Computed values

With r2SCAN, we obtain for AuMoHf$_{2}$ (space group P4/mmm) a minimum optical phonon frequency ω$_{min}$ at the Γ point (imaginary modes negative) of 81.71 cm⁻¹.
With r2SCAN with HSE06 band edges, we obtain for an erbium-for-aluminum substitution in aluminum nitride (growth conditions giving the lowest defect formation energy) a defect formation energy at mid-gap of 1.95 eV.